Calculated properties

trigonal ScAuSe2 (P-3m1, trigonal) by DFT-PBEsol → min. optical phonon freq. at Γ (imag. as negative) 31.10 cm⁻¹
vanadium dioxide(R) by N12 → min. optical phonon freq. at Γ (imag. as negative) -280.7 cm⁻¹
NaCl-type strontium oxide, under biaxial strain of -1.6% in the (001) plane by DFT (LDA) → min. optical phonon freq. at Γ (imag. as negative) 184.4 cm⁻¹, orientationally averaged electronic relative permittivity εr,∞ 3.888, n_avg (long-wavelength limit, mean over directions) 1.972, ne − no -0.006 [measured: unstrained SrO (Fm-3m): refractive index 1.871 (at 589 nm); unstrained SrO (rocksalt, Fm-3m): electronic permittivity 3.46]
tetragonal CuTa3Nb2Ru6 (P4mm, tetragonal) by DFT-PBEsol → min. optical phonon freq. at Γ (imag. as negative) 40.41 cm⁻¹
LaSc2In3N6 (P3m1) by DFT-PBEsol → min. optical phonon freq. at Γ (imag. as negative) 47.60 cm⁻¹
trigonal Co3Pd2Ni3 (P3m1, trigonal) by EAM (force field) → min. optical phonon freq. at Γ (imag. as negative) 41.29 cm⁻¹
monoclinic ZrWGe2Si2 (C2/m, monoclinic) by DFT-PBEsol → min. optical phonon freq. at Γ (imag. as negative) 144.8 cm⁻¹, EPC constant λ 0.323, electronic mean free path at T = 300 K 9.989 nm
monoclinic HfZr5In3N3 (Cm, monoclinic) by DFT-PBEsol → min. optical phonon freq. at Γ (imag. as negative) 82.24 cm⁻¹